DFT results

r2SCAN+rVV10 run on tetragonal Ba2HfS4 (I4/mmm, #139) finished: highest AO figure of merit for longitudinal acoustic waves = 23.83 10⁻¹⁵ s³/kg, Brillouin figure (n⁷p²/ρv)_max = 786.9 10⁻⁹ m² s/kg, pressure coefficient of the mean refractive index = 14.58 10⁻³ per GPa, largest stress-optical coefficient = 15 per TPa